When a (001)-oriented surface of orthorhombic MnCo6Al5 (Cmmm) (terminated by MnAl2 over 3 Co and, on the other side, terminated by 3 Co over 3 Al) is calculated with DFT-r2SCAN, the average surface formation energy is 2.47 J m-2 and the average tensile surface stress (τ_11 + τ_22)/2 is 3.0 N/m.
We ran DFT-r2SCAN on a (101)-oriented surface of Ruddlesden-Popper K3Cu2F7 (terminated by K over F, K and F and, on the other side, terminated by F over K and F) and found that its average surface formation energy is 0.51 J m-2 and its average tensile surface stress (τ_11 + τ_22)/2 is 0.4 N/m.
When the (10-10) surface of C40 TaSi2 (P6422) (ending in half a plane of Si over Ta and, on the other side, ending in half a plane of Si over Si) is calculated with DFT-r2SCAN, the average surface formation energy is 2.29 J m-2 and the average tensile surface stress (τ_11 + τ_22)/2 is 1.5 N/m.
We ran DFT-r2SCAN on a (10-10)-oriented surface of hexagonal Hf6PtAl2 (P-62m) (terminated by Hf over Al, Hf and Hf and, on the other side, terminated by Hf2Pt over Hf) and found that its average surface formation energy is 2.04 J m-2 and its average tensile surface stress (τ_11 + τ_22)/2 is 3.0 N/m.
When a (100)-oriented surface of cubic RbMg4Mn6O15 (Im-3m) (terminated by 4 O over Mg4Mn2 and, on the other side, terminated by RbMn4O7 over 4 O) is calculated with DFT-r2SCAN, the average surface formation energy is 1.00 J m-2 and the average tensile surface stress (τ_11 + τ_22)/2 is 2.5 N/m.
We ran DFT-r2SCAN on a (10-10)-oriented surface of hexagonal CoNb3S6 (P6_322) (terminated by Nb2S4 over CoNb2S4 and, on the other side, terminated by CoNb2S4 over CoNb2S4) and found that its average surface formation energy is 1.47 J m-2 and its average tensile surface stress (τ_11 + τ_22)/2 is -0.2 N/m.
We ran DFT-r2SCAN on a (111)-oriented surface of cubic HfOS (hafnium oxysulfide) (P2_13) (terminated by 3 S over 3 Hf and, on the other side, terminated by 3 O over Hf) and found that its average surface formation energy is 0.90 J m-2 and its average tensile surface stress (τ_11 + τ_22)/2 is 3.1 N/m.
When a (001)-oriented surface of orthorhombic Ba2YCu4O8 (Y-124) (Cmmm) (terminated by Ba2YO2 over Cu4O6 and, on the other side, terminated by Cu4O6 over Ba2YO2) is calculated with DFT-r2SCAN, the average surface formation energy is 1.19 J m-2 and the average tensile surface stress (τ_11 + τ_22)/2 is 1.5 N/m.
We ran DFT-r2SCAN on a (100)-oriented surface of monoclinic LaBi3Mn4O12 (Pm) (terminated by 2 O over O, LaBiMn2, O, 2 O, 2 O and O and, on the other side, terminated by 2 O over O and Bi2Mn2) and found that its average surface formation energy is 0.96 J m-2 and its average tensile surface stress (τ_11 + τ_22)/2 is 1.8 N/m.
We ran r²SCAN+rVV10 on the (110) surface of Ba3P2O (Pbam) (ending in 2 Ba over P and, on the other side, ending in Ba over Ba and P) and found that its average surface formation energy is 0.67 J m-2, its unoccupied surface-state depth (E_c − E_ss) is 0.31 eV and its average tensile surface stress (τ_11 + τ_22)/2 is 0.2 N/m.
We ran DFT-r2SCAN on the (100) surface of La2Rh6B (Fm-3m) (ending in La2Rh2 over Rh4B and, on the other side, ending in Rh4B over La2Rh2) and found that its average surface formation energy is 1.86 J m-2 and its average tensile surface stress (τ_11 + τ_22)/2 is 2.0 N/m.
When a (011)-oriented surface of orthorhombic CaLa3Au2 (Pmc2_1) (terminated by La over La, Au and La and, on the other side, terminated by Au over La) is calculated with DFT-r2SCAN, the average surface formation energy is 0.89 J m-2 and the average tensile surface stress (τ_11 + τ_22)/2 is 1.3 N/m.
We ran DFT-r2SCAN on the (100) surface of Co21Ga2B6 (Fm-3m) (ending in B over 2 Ga and, on the other side, ending in 4 Co over 4 Co and Co5B4) and found that its average surface formation energy is 2.38 J m-2 and its average tensile surface stress (τ_11 + τ_22)/2 is 1.2 N/m.
When a (33-1)-oriented surface of monoclinic MgHg2Te3 (Cc) (terminated by MgHg2Te3 over MgHg2Te3) is calculated with r²SCAN+rVV10, the average surface formation energy is 0.32 J m-2 and the average tensile surface stress (τ_11 + τ_22)/2 is 0.3 N/m.
We ran DFT-r2SCAN on a (021)-oriented surface of monoclinic InGa7N8 (Cm) (terminated by Ga4N3 over N and, on the other side, terminated by InGa3N4 over N) and found that its average surface formation energy is 1.72 J m-2, its energy of occupied surface states above the valence band maximum is 0.23 eV, its unoccupied surface-state depth (E_c − E_ss) is 0.21 eV and its average tensile surface stress (τ_11 + τ_22)/2 is -1.1 N/m.
When a (001)-oriented surface of monoclinic Ba3Fe2PtO9 (C2/m) (terminated by Fe2PtO6 over Ba3O3 and, on the other side, terminated by Ba3O3 over Fe2PtO6) is calculated with DFT-r2SCAN, the average surface formation energy is 1.03 J m-2 and the average tensile surface stress (τ_11 + τ_22)/2 is 1.5 N/m.